Computed values

Calculations on delafossite CuInO2 (R-3m) with r2SCAN yield a unit-cell volume (hexagonal axes) of 165.0 Å³ and a number of atoms in the cell of 12.
With PBEsol, we obtain for InMgTiCl6 (P312) a unit-cell volume (Z = 1) of 236.5 Å³.